InGa3Al4N8 (P3m1, trigonal) (+0.75% [0001] uniaxial strain) was studied in DFT (PBEsol), where its directionally averaged hole effective mass (harmonic mean) equals 0.761 m_0, its ΔE vs. the undeformed cell equals 0.633 meV/atom and its σ_uniaxial (tensile > 0) equals 2.492 GPa.
baddeleyite (ZrO2) (+4.5% shear deformation between [010] and [100]) was studied in DFT-LDA (remark: doubtful), where its directionally averaged hole effective mass (harmonic mean) equals 2.664 m_0.
scheelite-type BaMoO4 (I41/a) (+3% uniaxial strain along [100], other dimensions held) was studied in r2SCAN meta-GGA, where its directionally averaged hole effective mass (harmonic mean) equals 3.350 m_0, its ΔE vs. the undeformed cell equals 3.781 meV/atom and its σ_uniaxial (tensile > 0) equals 2.723 GPa.
Within mBJ, BiTeF (P3m1) is found to have a directionally averaged hole effective mass (harmonic mean) of 0.537 m_0 and a median of the optical transition energies of 3.977 eV.
Within r²SCAN+D3(BJ), C7H6N4Se (P-1, triclinic) (remark: doubtful) is found to have a directionally averaged hole effective mass (harmonic mean) of 2.349 m_0.
Within DFT (PBEsol), NaLiCa2Cl6 (R3, rhombohedral) (2/2 superlattice) is found to have a directionally averaged hole effective mass (harmonic mean) of 1.382 m_0.
Rb2LiLuF6 (Fm-3m, cubic) was studied in DFT (PBEsol) (remark: doubtful), where its directionally averaged hole effective mass (harmonic mean) equals 6.778 m_0.
NaLiTa2O6 (R3) (2 + 2 superlattice) was studied in DFT (PBEsol) (remark: doubtful), where its directionally averaged hole effective mass (harmonic mean) equals 2.793 m_0.
Cd4SSe2Te (P-4m2) (+1% uniaxial strain along [001], other dimensions held) was studied in r2SCAN meta-GGA, where its directionally averaged hole effective mass (harmonic mean) equals 0.252 m_0, its ΔE vs. the undeformed cell equals 0.313 meV/atom and its σ_uniaxial (tensile > 0) equals 0.596 GPa.
Within rVV10, a sheet of Sn2S3Se (P-1) (2 layers) (remark: doubtful) is found to have a directionally averaged hole effective mass (harmonic mean) of 0.540 m_0.
Within DFT (PBEsol), Ag2Hg2Sc2TeS5 (P1, triclinic) (remark: doubtful) is found to have a directionally averaged hole effective mass (harmonic mean) of 0.498 m_0.
Within DFT-LDA, Sn3S5Se (P31m, trigonal) is found to have a directionally averaged hole effective mass (harmonic mean) of 1.319 m_0.
Within r2SCAN meta-GGA, BeCdSe2 (Pmc21, orthorhombic) is found to have a directionally averaged hole effective mass (harmonic mean) of 0.434 m_0.
Within r2SCAN meta-GGA, ordered Ba0.5Sr0.5Te (R3m, rhombohedral) is found to have a directionally averaged hole effective mass (harmonic mean) of 0.412 m_0.
CaCu2SiTe4 (I-42m) was studied in DFT (PBEsol), where its directionally averaged hole effective mass (harmonic mean) equals 0.475 m_0.
SrCaMgPAs (Cmc21) (+1.2% biaxial strain in the (100) plane) was studied in PBEsol+D3(BJ), where its directionally averaged hole effective mass (harmonic mean) equals 0.512 m_0.